Calculated properties

- Na4NpO5 (I4/m, no. 87): r2SCAN+rVV10 shear modulus 44 GPa, E-modulus 106 GPa
- Au7Zn (C2/m, no. 12): r2SCAN+rVV10 shear modulus 18 GPa, E-modulus 52 GPa
- Zr7C6 (R-3, no. 148): r2SCAN shear modulus 153 GPa, E-modulus 363 GPa
- CaAgAs (Pnma, no. 62): r2SCAN shear modulus 38.8 GPa, E-modulus 97.3 GPa, transverse contraction ratio 0.25, D_calc 5.75 g/cc, bulk modulus 65.8 GPa, universal elastic anisotropy index 0.06
- CuBe2BS4 (I-42m, no. 121): r2SCAN shear modulus 70 GPa, E-modulus 173 GPa
- Ba2TaSe2S2 (I4/mmm): r2SCAN+rVV10 shear modulus 33.4 GPa, E-modulus 85.5 GPa, transverse contraction ratio 0.28, D_calc 5.96 g/cc, bulk modulus 63.9 GPa, universal elastic anisotropy index 0.89
- MgIr4Al3 (P4/mmm, no. 123): r2SCAN shear modulus 137 GPa, E-modulus 343 GPa, transverse contraction ratio 0.25, D_calc 13.3 g/cc, bulk modulus 229 GPa, universal elastic anisotropy index 0.00
- Ta3VIr4 (P2/m, no. 10): r2SCAN shear modulus 122 GPa, E-modulus 321 GPa, transverse contraction ratio 0.32, D_calc 18.4 g/cc, bulk modulus 289 GPa, universal elastic anisotropy index 0.71
- ZrCrP (Pnma, no. 62): r2SCAN shear modulus 108 GPa, E-modulus 261 GPa, transverse contraction ratio 0.21, D_calc 6.27 g/cc, bulk modulus 147 GPa, universal elastic anisotropy index 0.13
- hcp palladium (P6_3/mmc, no. 194): r2SCAN shear modulus 51.3 GPa, E-modulus 141 GPa, transverse contraction ratio 0.37, D_calc 11.8 g/cc, bulk modulus 182 GPa, universal elastic anisotropy index 0.99 [experiment: Pd (Fm-3m): shear modulus 43 GPa (polycrystal, 298 K, coarse-grained, ultrasonic), Poisson's ratio 0.38 (polycrystalline average), density 12.02 g/cm³ (at STP); Pd (fcc, Fm-3m): Young's modulus 112 GPa (298 K), bulk modulus 189 GPa]
- rutile-type iridium oxide: PBEsol shear modulus 106 GPa, E-modulus 283 GPa
- ZnMnF4 (P2_1/c, no. 14): r2SCAN+U shear modulus 33.2 GPa, E-modulus 90.1 GPa, transverse contraction ratio 0.36, D_calc 4.41 g/cc, bulk modulus 102 GPa, universal elastic anisotropy index 2.2